DFT results

Y-Mg-Mn compound Y<sub>4</sub>Mg<sub>3</sub>Mn<sub>2</sub> [No. 10]
functional: r2SCAN meta-GGA
elastic constant (C44): 35.8 GPa
elastic constant (C55): 31.1 GPa
elastic constant (C66): 18.9 GPa
elastic constant (C15): 0.4 GPa
elastic constant (C25): 1.8 GPa
elastic constant (C35): -1.8 GPa

AuIn<sub>3</sub>O<sub>6</sub> (gold indium oxide) [No. 2]
functional: r2SCAN meta-GGA
elastic constant (C44): 56.3 GPa
elastic constant (C55): 85.4 GPa
elastic constant (C66): 38.9 GPa
elastic constant (C14): 9.3 GPa
elastic constant (C15): 6.4 GPa
elastic constant (C16): -4.6 GPa

LiGaRh<sub>4</sub>O<sub>8</sub> (lithium gallium rhodium oxide) [No. 216]
functional: r2SCAN meta-GGA
elastic constant (C11): 256 GPa
elastic constant (C12): 134 GPa
elastic constant (C44): 64.1 GPa

C<sub>3</sub>H<sub>6</sub>O<sub>2</sub> [No. 14]
functional: r²SCAN+rVV10
elastic constant (C11): 17.3 GPa
elastic constant (C12): 5.4 GPa
elastic constant (C13): 9.4 GPa
elastic constant (C22): 19.4 GPa
elastic constant (C23): 9.8 GPa
elastic constant (C33): 23.3 GPa

GeNaO<sub>5</sub>Sb [No. 15]
functional: r2SCAN meta-GGA
elastic constant (C46): 20.5 GPa

La-Pt-In compound La<sub>4</sub>Pt<sub>2</sub>In<sub>5</sub> [No. 10]
functional: r2SCAN meta-GGA
elastic constant (C46): 1.7 GPa

Cs<sub>2</sub>Pt<sub>3</sub>S<sub>4</sub> (cesium platinum sulfide) [No. 69]
functional: r²SCAN+rVV10
elastic constant (C11): 77.4 GPa
elastic constant (C12): 43.2 GPa
elastic constant (C13): 15.0 GPa
elastic constant (C22): 79.0 GPa
elastic constant (C23): 17.8 GPa
elastic constant (C33): 29.5 GPa

In [No. 70]
functional: r2SCAN meta-GGA
elastic constant (C44): 3.5 GPa
elastic constant (C55): 7.4 GPa
elastic constant (C66): 5.8 GPa